DFT results

- NdPd2Si2 (I4/mmm): r2SCAN entropy of lattice vibrations at 50 K 16.5 J/(mol K), entropy of lattice vibrations at 100 K 54.5 J/(mol K), entropy of lattice vibrations at 200 K 118.0 J/(mol K), entropy of lattice vibrations at 298 K 162.5 J/(mol K), entropy of lattice vibrations at 600 K 245.5 J/(mol K), entropy of lattice vibrations at 1000 K 308.5 J/(mol K)
- NiPdF6 (R-3): r2SCAN+U entropy of lattice vibrations at 50 K 9.6 J/(mol K), entropy of lattice vibrations at 100 K 41.6 J/(mol K), entropy of lattice vibrations at 200 K 111.2 J/(mol K), entropy of lattice vibrations at 298 K 170.4 J/(mol K), entropy of lattice vibrations at 600 K 294.4 J/(mol K), entropy of lattice vibrations at 1000 K 392.0 J/(mol K)
- O3-type NaVS2: r2SCAN entropy of lattice vibrations at 50 K 6.0 J/(mol K), entropy of lattice vibrations at 100 K 28.8 J/(mol K), entropy of lattice vibrations at 200 K 76.4 J/(mol K), entropy of lattice vibrations at 298 K 110.8 J/(mol K), entropy of lattice vibrations at 600 K 177.2 J/(mol K), entropy of lattice vibrations at 1000 K 227.6 J/(mol K)
- BaZrN2 (P4/nmm): r2SCAN entropy of lattice vibrations at 50 K 11.6 J/(mol K), entropy of lattice vibrations at 100 K 34.0 J/(mol K), entropy of lattice vibrations at 200 K 73.2 J/(mol K), entropy of lattice vibrations at 298 K 103.6 J/(mol K), entropy of lattice vibrations at 600 K 166.0 J/(mol K), entropy of lattice vibrations at 1000 K 215.2 J/(mol K)
- Sn2ClF3 (P213): r2SCAN entropy of lattice vibrations at 50 K 36.0 J/(mol K), entropy of lattice vibrations at 100 K 85.8 J/(mol K), entropy of lattice vibrations at 200 K 161.4 J/(mol K), entropy of lattice vibrations at 298 K 213.6 J/(mol K), entropy of lattice vibrations at 600 K 313.8 J/(mol K), entropy of lattice vibrations at 1000 K 388.8 J/(mol K)
- B2 TiTc: r2SCAN entropy of lattice vibrations at 50 K 2.6 J/(mol K), entropy of lattice vibrations at 100 K 13.8 J/(mol K), entropy of lattice vibrations at 200 K 37.8 J/(mol K), entropy of lattice vibrations at 298 K 55.2 J/(mol K), entropy of lattice vibrations at 600 K 88.6 J/(mol K), entropy of lattice vibrations at 1000 K 113.8 J/(mol K)
- ordered Mg0.5Cd0.5Te (R3m, rhombohedral): r2SCAN+rVV10 entropy of lattice vibrations at 50 K 17.6 J/(mol K), entropy of lattice vibrations at 100 K 38.0 J/(mol K), entropy of lattice vibrations at 200 K 66.8 J/(mol K), entropy of lattice vibrations at 298 K 85.4 J/(mol K), entropy of lattice vibrations at 600 K 119.6 J/(mol K), entropy of lattice vibrations at 1000 K 144.8 J/(mol K)
- HgGa4As4Se (R3m, rhombohedral): r2SCAN+rVV10 entropy of lattice vibrations at 50 K 59 J/(mol K), entropy of lattice vibrations at 100 K 139 J/(mol K), entropy of lattice vibrations at 200 K 271 J/(mol K), entropy of lattice vibrations at 298 K 361 J/(mol K), entropy of lattice vibrations at 600 K 530 J/(mol K), entropy of lattice vibrations at 1000 K 656 J/(mol K)